Compound, Symmetry, System, Theory, Remark, Result, experiment
Ta3HfC4 (tantalum hafnium carbide), Pmmm, -, r²SCAN, -, energy of formation -0.86 eV/atom, -
HfGa, Pbcm, -, r²SCAN, -, states at the Fermi level 0.40 per eV per atom, -
K3U2TiS6 (potassium uranium titanium sulfide), C2/m, -, r²SCAN, -, "sizes of spin moments (with spin-orbit coupling, U) 2.20 μB; sizes of spin moments (with spin-orbit coupling, Ti) 1.29 μB; net spin moment (with spin-orbit coupling) 6.77 μB per formula unit", -
Ag2MnSnTe4 (silver manganese tin telluride), I-42m, -, r²SCAN+rVV10, -, net moment 0.00 μB/atom, -
Ti3Rh2Si3 (titanium rhodium silicide), Cmcm, -, r²SCAN, -, nearest neighbours (Si–Si) 2.31 Å; nearest neighbours (Rh–Si) 2.32 Å; nearest neighbours (Ti–Si) 2.59 Å, -
YAgHg2F8 (yttrium silver mercury fluoride), I422, -, r²SCAN, -, field gradient Vzz (Ag) 2.29 ×10²¹ V/m²; field gradient's asymmetry (Ag) 0.00; field gradient Vzz (Y) -0.88 ×10²¹ V/m²; field gradient's asymmetry (Y) 0.00; field gradient Vzz (F) 4.16 ×10²¹ V/m²; field gradient's asymmetry (F) 0.55, -
ReCl3 (rhenium chloride), R-3m, -, r²SCAN+rVV10, -, energy above hull 0.0 meV/atom; cohesive energy 3.90 eV/atom; density 4.77 g/cm³; formation energy with spin-orbit coupling -0.900 eV/atom, "cohesive energy = 3.65 eV per atom (heats of formation), density = 4.81 g/cm³ (hexagonal), formation enthalpy = -264 kJ/mol (298 K)"
MgSnO3 (magnesium tin oxide), R3c, calculated at 600 K, r²SCAN, -, frequency below which heat is carried (50%) 79 cm-1; frequency below which heat is carried (90%) 163 cm-1, -
InP3 (indium phosphide), R-3m, -, r²SCAN + spin-orbit coupling, "The undoped crystal's own electrons and holes change the coefficient by 10 μV/K or more up to 10²¹ per cm³ at 300 K, up to 10²¹ at 600 K and up to 10²¹ at 900 K, and the second set's often at heavier doping and lower temperature too. Those values hang on the overlap, and on giving electrons and holes the same relaxation time. r2SCAN can close a real gap. HSE06 gives these bands no gap", undoped Seebeck coefficient with scattering by density of states (300 K) -37 μV/K; undoped Seebeck coefficient with scattering by density of states (600 K) -62 μV/K; undoped Seebeck coefficient with scattering by density of states (900 K) -77 μV/K, -
Ca2IrZn2, C2/m, -, r²SCAN, -, calculated band gap 0.00 eV, -
TaWMo2C4 (tantalum tungsten molybdenum carbide), P2/m, -, HSE, -, energy of formation -0.01 eV/atom, -
Ni2Ga2Ge (nickel gallium germanide), P-3m1, (01-11)-oriented surface, RPBE, -, adsorption energy of C by RPBE 3.83 eV; adsorption energy of CH3 by RPBE 0.52 eV; adsorption energy of C less that of CH3 by RPBE 3.31 eV, -